* ScIn4N5 [I-4m2]: MACE-MPA-0 (machine-learned potential) unit cell volume (20 atoms) 317.7 Å³
* MgSi23 [Pm-3n]: r2SCAN unit cell volume 1059 Å³, number of formula units Z 2
* PdY3O [No. 63]: r2SCAN unit cell volume (20 atoms) 415.8 Å³
* Mn2K2Cs4O7 [No. 14]: PBE+U volume of the unit cell 679.5 Å³, number of formula units Z 2